Simulation summary

Q: What does r²SCAN give for Ho$_2$OSeF$_2$ (P6$_3$/m)?
A: The pressure dependence ∂ν$_i$/∂P of the highest-frequency vibration is 3.9 cm-1/GPa, the Gruneisen parameter of the highest phonon mode is 0.71, the minimum Grüneisen coefficient of vibrational modes with wavenumbers of at least 50 cm-1 is 0.6 and the incompressibility is 102 GPa.

Q: What does r²SCAN give for AuYGe (P6$_3$mc)?
A: The pressure dependence ∂ν$_i$/∂P of the highest-frequency vibration is 3.5 cm-1/GPa, the Gruneisen parameter of the highest phonon mode is 1.65, the minimum Grüneisen coefficient of vibrational modes with wavenumbers of at least 50 cm-1 is 1.65 and the incompressibility is 95 GPa.

Task: estimate the r²SCAN result for BeSeO$_3$·H$_2$O (P2$_1$2$_1$2$_1$).
Answer: pressure dependence ∂ν$_i$/∂P of the highest-frequency vibration -34.5 cm-1/GPa, Gruneisen parameter of the highest phonon mode -0.26, minimum Grüneisen coefficient of vibrational modes with wavenumbers of at least 50 cm-1 -0.54 and incompressibility 25 GPa

Q: What does r²SCAN give for Hf$_3$Sr$_2$O$_8$ (C2/m)?
A: The pressure dependence ∂ν$_i$/∂P of the highest-frequency vibration is 4.8 cm-1/GPa, the Gruneisen parameter of the highest phonon mode is 0.83, the minimum Grüneisen coefficient of vibrational modes with wavenumbers of at least 50 cm-1 is -0.1 and the incompressibility is 115 GPa.

Q: What does r²SCAN give for NiCaGe$_2$ (Cmcm)?
A: The pressure dependence ∂ν$_i$/∂P of the highest-frequency vibration is 6.0 cm-1/GPa, the Gruneisen parameter of the highest phonon mode is 1.80, the minimum Grüneisen coefficient of vibrational modes with wavenumbers of at least 50 cm-1 is 0.7 and the incompressibility is 83 GPa.

Task: estimate the r²SCAN result for Ga$_2$Ca$_3$P$_4$ (C2/c).
Answer: pressure dependence ∂ν$_i$/∂P of the highest-frequency vibration 8.2 cm-1/GPa, Gruneisen parameter of the highest phonon mode 1.31, minimum Grüneisen coefficient of vibrational modes with wavenumbers of at least 50 cm-1 0.3 and incompressibility 60 GPa

Task: estimate the r²SCAN+rVV10 result for Mg3In2Se6 (R3).
Answer: pressure dependence ∂ν$_i$/∂P of the highest-frequency vibration 9.4 cm-1/GPa, Gruneisen parameter of the highest phonon mode 0.97, minimum Grüneisen coefficient of vibrational modes with wavenumbers of at least 50 cm-1 -0.2 and incompressibility 35 GPa